{"formula": "TaNb2MoCo8", "sg": "P3m1", "case": "at 2.5 GPa", "xc": "PBEsol+SOC", "net magnetic moment [μB/atom]": 0.13}
{"formula": "CoI2 (cobalt diiodide)", "case": "free-standing 2D crystal, on the lattice of CdI2", "xc": "r2SCAN", "net magnetic moment [μB/atom]": 1.00}